Simulation summary

| formula | symmetry | theory | bulk modulus K [GPa] |
|---|---|---|---|
| Mg2CrSO8 | Amm2 | r²SCAN | 72 |